Simulation summary

## BaSrSm4O8 (space group Pmc2_1)
r2SCAN+rVV10 results
cell volume V: 443.2 Å³
number of formula units Z: 2

## kotulskite (palladium monotelluride) (space group P6_3/mmc)
LAK results
volume of the unit cell (4 atoms): 93.20 Å³

## Sc3Zr2Si3 (space group P63/mcm)
r2SCAN results
cell volume V: 314.4 Å³
number of atoms in the cell: 16

## Fe(OH)F2 (space group I4_1/amd)
r2SCAN+U results
unit cell volume (40 atoms): 575.6 Å³

## SrPdAl3 (space group I4mm)
r2SCAN+rVV10 results
unit-cell volume: 207.0 Å³
number of formula units Z: 2

## monoclinic neodymium dititanate (space group P2_1)
r2SCAN results
unit cell volume: 545.6 Å³
number of atoms in the cell: 44
volume per atom: 12.40 Å³

## Pt35SnS36 (space group Pmm2)
r2SCANh results
cell volume V: 1349 Å³
number of formula units Z: 1

## La3Co2Ga3 (space group Cmcm)
r2SCAN results
conventional cell volume (Z = 4): 697.3 Å³

## Sr7SiN6 (space group Pbcn)
r2SCAN results
cell volume (56 atoms): 1025 Å³

## TaNbN2 (space group Imm2)
PBEsol results
unit cell volume: 85.25 Å³
number of atoms in the cell: 8

## Ga2Al4N5As (space group P3m1)
r2SCAN results
conventional cell volume: 147.2 Å³
number of formula units Z: 1

## Na2BaSiTe4 (space group I-42m)
r2SCAN+rVV10 results
conventional cell volume: 510.7 Å³
number of atoms in the cell: 16

## tetradymite-type Bi2Se2Te
GFN1-xTB (tight binding) results
cell volume (hexagonal axes): 409.5 Å³
number of formula units Z: 3

## Ag3BiTe4 (space group C2/m)
r2SCAN+rVV10 results
conventional cell volume (16 atoms): 434.9 Å³

## Ba2Mg3F10 (space group C2/m)
r2SCAN+rVV10 results
unit cell volume: 779.4 Å³
number of formula units Z: 4
volume per atom: 12.99 Å³

## BaMnZnP2 (space group I-4m2)
r2SCAN results
unit-cell volume (10 atoms): 213.3 Å³

## Ga2AlAs2Sb (space group Imm2)
PBEsol results
unit cell volume (12 atoms): 295.6 Å³
volume per atom: 24.64 Å³

## Mo6TlS8 (space group R-3)
r2SCAN results
unit cell volume (hexagonal axes): 879.5 Å³
number of atoms in the cell: 45
volume per atom: 19.54 Å³

## BaCdS2 (space group R-3m)
rMS-RPBEl results
cell volume V (hexagonal axes): 489.5 Å³
number of formula units Z: 3

## Ag5Li3 (space group P4/mmm)
PET-MAD-S 1.6 (machine-learned potential) results
volume of the conventional unit cell: 141.5 Å³
number of formula units Z: 1
volume per atom: 17.69 Å³

## Gd2B (space group R-3m)
PBEsol results
unit cell volume (hexagonal axes): 221.8 Å³
number of atoms in the cell: 9

## Y3Sb2Se (space group C2/m)
r2SCAN results
cell volume (Z = 2): 335.5 Å³

## HfTiN2O (space group I4mm)
HSE06 results
unit cell volume (10 atoms): 154.9 Å³

## Sc4InGa (space group P-6m2)
PBE results
unit cell volume: 131.9 Å³
number of formula units Z: 1
volume per atom: 21.98 Å³

## Ga2SnVO4 (space group P1)
r2SCAN+U+rVV10 results
unit cell volume: 959.8 Å³
number of formula units Z: 9

## BaAgBiSe3 (space group P2_1/m)
PBEsol results
unit cell volume: 336.5 Å³
number of atoms in the cell: 12

## Li2MgS2 (space group P-3m1)
r2SCAN results
cell volume V (5 atoms): 80.35 Å³

## BaAg4In2 (space group I4/mcm)
r2SCAN results
unit cell volume: 663.0 Å³
number of formula units Z: 4

## KBaSb (space group P4/nmm)
AM05 results
unit cell volume: 287.7 Å³
number of atoms in the cell: 6

## Na2AgBi3ZrS8 (space group C2/m)
HSE06 results
volume of the conventional unit cell (30 atoms): 728.5 Å³

## CsRh3O6 (space group C2/m)
r2SCAN results
unit-cell volume (Z = 2): 338.2 Å³

## BaY3InSi2 (space group Pnma)
r2SCAN results
unit-cell volume: 1552 Å³
number of formula units Z: 8